Computed values

1. Cu2MgSiS4 in #121, P incorporated on the Si sublattice: r²SCAN with HSE06 band edges emission width at 300 K (hole capture at charge 0) 0.39 eV
2. Al4SiO8 in #12, Co incorporated on the Al sublattice, Wyckoff position 4i (0.24, 0, 0.64): r²SCAN with HSE06 band edges emission width at 300 K (electron capture at charge +1) 0.65 eV
3. V2O3(SeO3)2 in P21/c, interstitial H: r²SCAN+rVV10 with HSE06 band edges (remark: further charges may be stable) emission width at 300 K (hole capture at charge 0) 0.57 eV
4. Sr2In2O5 in C2/m, Li on Sr's site: r²SCAN with HSE06 band edges (remark: further charges may be stable) emission width at 300 K (electron capture at charge 0) 0.57 eV
5. α-Al2O3 in R-3c, Mg on Al's site: HSE (remark: further charges may be stable) emission width at 300 K (electron capture at charge 0) 0.81 eV
6. SrMg3SiN4 in #88, antisite Sr on the Mg sublattice, frac. coords [0.03, 0.4, 0.06], Wyckoff symbol 16f: r²SCAN with HSE06 band edges emission width at 300 K (electron capture at charge +1) 0.60 eV
7. Fr2ZrW3O12 in #5, vacancy on the O sublattice, 4c site (0.13, 0.69, 0.69): r²SCAN with HSE06 band edges (remark: further charges may be stable) emission width at 300 K (hole capture at charge +1) 0.68 eV
8. rhombohedral lanthanum gallium oxide, Mg incorporated on the Ga sublattice: r²SCAN with HSE06 band edges emission width at 300 K (electron capture at charge 0) 0.62 eV
9. olivine dimagnesium silicate, vacancy on the Mg sublattice, Wyckoff position 4a (0, 0, 0): r²SCAN with HSE06 band edges (remark: further charges may be stable) emission width at 300 K (electron capture at charge -1) 0.80 eV
10. wurtzite-derived Mg2SbN3 in Cmc21, Sb on Mg's site: r²SCAN with HSE06 band edges (remark: further charges may be stable) emission width at 300 K (hole capture at charge +2) 0.48 eV
11. Rb2GeS3 in C2/m, Al on Ge's site: r²SCAN+rVV10 with HSE06 band edges emission width at 300 K (electron capture at charge 0) 0.49 eV
12. Ba3(VO)2(PO4)4 in P-1, W on V's site: r²SCAN with HSE06 band edges (remark: further charges may be stable) emission width at 300 K (hole capture at charge 0) 0.67 eV